* ordered HfV2As0.5P0.5 in Amm2, 1 + 1 superlattice: PBEsol+DMFT electronic specific heat coefficient Cel/T 6.296 mJ/(mol K²)
* Ni2RuRh2 in P-3m1: r²SCAN energy above the convex hull 98 meV atom⁻¹, E_coh 5.20 eV/atom, DOS at the Fermi level 1.35 per eV per atom, band-structure Sommerfeld coefficient γ_band 15.95 mJ/(mol K²), crystallographic density Dx 11.14 g/cc
* Fe2Ni3Ir2 in C2/m: r²SCAN energy above the convex hull 81 meV atom⁻¹, E_coh 5.42 eV/atom, DOS at the Fermi level 0.87 per eV per atom, band-structure Sommerfeld coefficient γ_band 14.28 mJ/(mol K²), crystallographic density Dx 13.09 g/cc, ΔEf with SOC -0.059 eV/atom
* LiRh2Al in Fm-3m: PBEsol+DMFT electronic specific heat coefficient Cel/T 4.444 mJ/(mol K²)
* coldwellite (Pd3Ag2S): r²SCAN energy above the convex hull 0.0 meV atom⁻¹, E_coh 3.73 eV/atom, DOS at the Fermi level 0.39 per eV per atom, band-structure Sommerfeld coefficient γ_band 5.58 mJ/(mol K²), crystallographic density Dx 9.75 g/cc; vs lab value: density 9.9 g/cm³ (coldwellite, calculated from X-ray cell)
* Pd2VTe4 in C2/m: r²SCAN energy above the convex hull 54 meV atom⁻¹, E_coh 3.53 eV/atom, DOS at the Fermi level 0.55 per eV per atom, band-structure Sommerfeld coefficient γ_band 9.10 mJ/(mol K²), crystallographic density Dx 7.75 g/cc, ΔEf with SOC -0.385 eV/atom
* CrNi12Ge3 in P4/mmm: r²SCAN energy above the convex hull 14 meV atom⁻¹, E_coh 4.60 eV/atom, DOS at the Fermi level 0.59 per eV per atom, band-structure Sommerfeld coefficient γ_band 22.4 mJ/(mol K²), crystallographic density Dx 9.20 g/cc
* TiRuIr2 in P4/mmm: r²SCAN energy above the convex hull 53 meV atom⁻¹, E_coh 6.92 eV/atom, DOS at the Fermi level 1.01 per eV per atom, band-structure Sommerfeld coefficient γ_band 9.52 mJ/(mol K²), crystallographic density Dx 15.61 g/cc, ΔEf with SOC -0.612 eV/atom